First-principles data

According to GGA-PBEsol, Ni2AuBi (space group F-43m, #216) has a cell volume V of 259.0 Å³, a number of formula units Z of 4 and a volume per atom of 16.19 Å³.
At the r²SCAN level, AgAlSiSe4 (space group I-4) shows a cell volume V of 346.6 Å³ and a number of atoms in the cell of 14.
At the GGA-PBE level, NaBeWN3 (space group Cmcm) shows a cell volume V of 269.5 Å³ and a number of formula units Z of 4.
At the r²SCAN level, VWSi (space group P-62m, #189) shows a cell volume V (Z = 3) of 126.4 Å³.
At the PET-OMAD-S (machine-learned potential) level, Sc4AlC2Pb (space group P-6m2) shows a cell volume V of 142.6 Å³ and a number of formula units Z of 1.
According to GGA-PBEsol, InSnI2Br (space group Cm) has a cell volume V of 758.7 Å³, a number of atoms in the cell of 20 and a volume per atom of 37.94 Å³.
According to PBE0, SrAuSi3 (space group I4mm) has a cell volume V (10 atoms) of 193.3 Å³.
According to GGA-PBEsol, Pd3Zn3As2 (space group Pmm2, #25) has a cell volume V (8 atoms) of 119.9 Å³.
At the r²SCAN level, Cd5PbSe4Te2 (space group P3m1, #156) shows a cell volume V (12 atoms) of 391.2 Å³.
At the HSE level, SrScO(BO3) (space group Pnma, #62) shows a cell volume V (Z = 4) of 350.6 Å³.
According to SevenNet-0 (machine-learned potential), Hg2SeTe (space group Pmn21, #31) has a cell volume V of 271.0 Å³ and a number of formula units Z of 2.
At the rev-vdW-DF2 level, HfZrSn2S8 (space group P2/m, #10) shows a cell volume V of 273.6 Å³ and a number of formula units Z of 1.
At the PET-OMAD-S (machine-learned potential) level, Mo2N (space group R-3m, #166) shows a cell volume V (hexagonal axes) of 104.7 Å³, a number of atoms in the cell of 9 and a volume per atom of 11.63 Å³.
According to r²SCAN, MgGa2GeN4 (space group I-42m, #121) has a cell volume V (Z = 2) of 184.5 Å³.
According to OFR2, pyrite TiO2 has a cell volume V of 114.2 Å³ and a number of atoms in the cell of 12.
According to r²SCAN, TiNbAuZn (space group Pmmm) has a cell volume V (Z = 1) of 65.04 Å³ and a volume per atom of 16.26 Å³.
According to r²SCAN, Ti19N20 (space group P-1, #2) has a cell volume V (39 atoms) of 376.0 Å³.
At the GGA-PBE level, perovskite ErCrO3 shows a cell volume V (20 atoms) of 218.2 Å³.
According to r2SCAN+rVV10, Y7PdSe5 (space group Cmcm, #63) has a cell volume V of 1280 Å³ and a number of atoms in the cell of 52.
At the TM level, MoWSi4 (space group P4/nmm, #129) shows a cell volume V of 159.4 Å³ and a number of atoms in the cell of 12.
According to r²SCAN, Sn7GeO16 (space group Immm, #71) has a cell volume V (48 atoms) of 563.0 Å³ and a volume per atom of 11.73 Å³.
At the r²SCAN level, ZrPd2Zn (space group Pmmn, #59) shows a cell volume V (Z = 2) of 128.6 Å³.
According to SevenNet-0 (machine-learned potential), RhPd4 (space group C2/m, #12) has a cell volume V (10 atoms) of 152.2 Å³.
At the GGA-PBE level, defect chalcopyrite ZnGa2Te4 (space group I-4, #82) shows a cell volume V of 440.0 Å³ and a number of formula units Z of 2.
At the GGA-PBE level, Ta2WCo9 (space group P-3m1) shows a cell volume V of 142.1 Å³ and a number of atoms in the cell of 12.
According to r²SCAN, Sc3Sn7 (space group Cmmm) has a cell volume V (Z = 2) of 478.8 Å³.
According to DFT-LDA, Zn4S2SeTe (space group P3m1, #156) has a cell volume V of 172.3 Å³ and a number of formula units Z of 1.
At the r2SCAN+D3(BJ) level, AuSnSb (space group F-43m, #216) shows a cell volume V of 308.1 Å³ and a number of formula units Z of 4.
According to GGA-PBEsol, MnPt4Ni4 (space group I4/mmm) has a cell volume V (18 atoms) of 231.3 Å³.
According to PET-OMat-S (machine-learned potential), Zn2AsI (space group R3m, #160) (remark: doubtful: it relaxed to a cell whose proportions differ from the given one's by over 8%) has a cell volume V (hexagonal axes) of 367.3 Å³ and a number of atoms in the cell of 12.
At the PET-OMAD-S (machine-learned potential) level, hcp Sr shows a cell volume V (2 atoms) of 104.2 Å³ and a volume per atom of 52.11 Å³.
At the GGA-PBE level, Pb3Bi(PO4)3 (space group Cc, #9) shows a cell volume V (Z = 4) of 1184 Å³ and a volume per atom of 15.58 Å³.